DFT results

Task: estimate the DFT (PBEsol) result for copper gallium selenide (space group P-4m2).
Answer: unit-cell volume 86.17 Å³, number of formula units Z 1 and volume per atom 21.54 Å³

Task: estimate the rVV10 result for C10H8As3O6Nb (space group C2).
Answer: unit-cell volume (56 atoms) 763.7 Å³ and volume per atom 13.64 Å³

Q: What does r2SCAN+rVV10 give for BaAuGeTe3 (space group P21/m)?
A: The unit-cell volume is 372.7 Å³ and the number of formula units Z is 2.

Task: estimate the PET-OMAD-S (machine-learned potential) result for Pb5S2Se3 (space group R3m).
Answer: unit-cell volume (hexagonal axes) 1051 Å³, number of formula units Z 3 and volume per atom 35.03 Å³

Q: What does DFT (r2SCAN) give for AlFe4Si3 (space group R3)?
A: The unit-cell volume (hexagonal axes, 24 atoms) is 272.6 Å³.

Q: What does DFT (PBE) give for Al4C2Ge (space group R3m)?
A: The unit-cell volume (hexagonal axes) is 306.5 Å³ and the number of formula units Z is 3.

Task: estimate the PBE+D3(BJ) result for Bi2ClNY2 (space group P3m1).
Answer: unit-cell volume (12 atoms) 288.9 Å³

Q: What does DFT-LDA give for AlCo4In (space group P-6m2)?
A: The unit-cell volume is 71.78 Å³ and the number of atoms in the cell is 6.

Task: estimate the hybrid DFT (HSE06) result for CaPb2S4Sn (space group P2/m).
Answer: unit-cell volume 202.4 Å³, number of atoms in the cell 8 and volume per atom 25.30 Å³

Q: What does DFT (r2SCAN) give for FeIY (space group P-3m1)?
A: The unit-cell volume is 164.2 Å³ and the number of formula units Z is 2.

Q: What does PET-OMat-S (machine-learned potential) give for BGa2In3N6 (space group Cm)?
A: The unit-cell volume is 305.0 Å³, the number of atoms in the cell is 24 and the volume per atom is 12.71 Å³.

Q: What does r2SCAN+rVV10 give for Se2SnZn (space group R3m)?
A: The unit-cell volume (hexagonal axes) is 314.3 Å³ and the number of atoms in the cell is 12.